Simulation summary

With PET-MAD-S 1.6 (machine-learned potential), we obtain for Ag3YGa2Se6 (I-4) a cell volume V of 1278 Å³ and a number of formula units Z of 4. With DFT-PBEsol, we obtain for Ag3PdZn4 (R-3m) a volume of the unit cell (hexagonal axes, 24 atoms) of 359.5 Å³. With PET-OMAD-S (machine-learned potential), we obtain for Sc4SnGeSe2 (P2/m) a unit cell volume (8 atoms) of 168.6 Å³. With MACE-MPA-0 (machine-learned potential), we obtain for tetragonal perovskite SrNbO3 (I4/mcm) a unit cell volume (Z = 4) of 268.9 Å³. With PET-OMat-S (machine-learned potential), we obtain for ordered Ga0.8Al0.2As0.4Sb0.6 (R3m) a unit-cell volume (hexagonal axes, 30 atoms) of 828.6 Å³. With r²SCAN+U+rVV10, we obtain for rhombohedral CrCl3 a unit cell volume (hexagonal axes, Z = 6) of 533.0 Å³ and a volume per atom of 22.21 Å³. Calculations on TiWV2C4 (C2/m) with DFT-r2SCAN yield a unit cell volume (16 atoms) of 152.9 Å³ and a volume per atom of 9.558 Å³. With PET-OMat-S (machine-learned potential), we obtain for ordered Zr0.5Ti0.5O2 (P2/c) a unit cell volume of 157.9 Å³ and a number of atoms in the cell of 12. Calculations on Ba2SrZr3O9 (P-3m1) with rigid-ion Morse (force field) yield a unit cell volume of 219.7 Å³ and a number of formula units Z of 1. With r²SCAN+rVV10, we obtain for BiCu2I5 (I4/m) a cell volume V of 543.8 Å³ and a number of atoms in the cell of 16. With SevenNet-l3i5+D3(BJ) (machine-learned potential), we obtain for As2O3 (C2) a unit-cell volume (10 atoms) of 173.9 Å³ and a volume per atom of 17.39 Å³. With DFT-r2SCAN, we obtain for FeAsS (Pmn21) a unit-cell volume of 88.32 Å³ and a number of atoms in the cell of 6. Calculations on AgCuHgZnBr6 (P2) with r²SCAN+rVV10 yield a volume of the conventional unit cell of 571.4 Å³ and a number of atoms in the cell of 20. Calculations on TiAl (P-6m2) with PET-OMAD-S (machine-learned potential) yield a unit cell volume (Z = 1) of 32.07 Å³. With r²SCAN+rVV10, we obtain for Tl3SrHgTa3O14 (R-3m) a unit cell volume (hexagonal axes) of 877.1 Å³ and a number of atoms in the cell of 66. With DFT-r2SCAN, we obtain for ordered Mg0.2Cd0.8O (I4/m) a unit cell volume of 247.4 Å³ and a number of atoms in the cell of 20. With PET-MAD-S 1.6 (machine-learned potential), we obtain for Sn2Cd3Se3Te2 (R-3m) a unit cell volume (hexagonal axes) of 803.1 Å³ and a number of formula units Z of 3. Calculations on Na4H2O (Pbam) with DFT-r2SCAN yield a unit cell volume (14 atoms) of 213.5 Å³. With DFT-r2SCAN, we obtain for Rb6BaPb8O12 (R3) a volume of the unit cell (hexagonal axes) of 2009 Å³ and a number of atoms in the cell of 81. With PET-OMAD-S (machine-learned potential), we obtain for ordered AlP0.75Sb0.25 (Pmm2) a unit cell volume of 178.3 Å³ and a number of atoms in the cell of 8. Calculations on W3Au (Fm-3m) with AM05 yield a unit cell volume (Z = 4) of 256.5 Å³. With DFT-PBEsol, we obtain for AlB2-type TaB2 (P6/mmm) a unit cell volume of 27.09 Å³ and a number of atoms in the cell of 3. Calculations on Na2Mn3VO8 (R-3m) with DFT-PBEsol yield a conventional cell volume (hexagonal axes, Z = 3) of 449.2 Å³. With DFT-r2SCAN, we obtain for YAu3In (Pmmn) a unit cell volume of 210.6 Å³ and a number of formula units Z of 2.